Calculated properties

r2SCAN predicts that ZrTaNb (Imma) has a mean atomic volume of 20 Å³ per atom.
r2SCAN+rVV10 predicts that MgZnSn$_2$As$_4$ (I$\bar{4}$) (T/K = 300) has a size of cubic forces relative to harmonic forces in per cent for classical thermal motion of 18, a Γ$_{4ph}$ as a percentage of Γ$_{total}$ for heat-carrying phonons of 11 and a tunnelling contribution as a percentage of thermal conductivity of 1.
r2SCAN gives CuAgAu$_2$ (P4/mmm) a 3d-projected local density of states at the Fermi level per eV per copper atom of 0.097, a 4d-projected local density of states at the Fermi level per eV per silver atom of 0.039 and a 5d-projected local density of states at the Fermi level per eV per gold atom of 0.085.
HSE06 predicts that tetragonal TaSnScO6 (P4_2nm) has a calculated minimum direct band gap of 4.23 eV, a calculated band-gap energy (incl. SOC) of 4.23 eV and a calculated direct gap E$_g$,dir with spin-orbit coupling included of 4.23 eV.